Calculated properties

Crystal & Symmetry & System & Functional & Remark & Energy relative to the P4/mmm order [meV/atom] \\
\hline
Ti3Ru2Cu & I4/mmm & I4/mmm order with 67% unlike pairs & rSCAN & doubtful: it includes the strain energy of another functional's geometry & 15.04 \\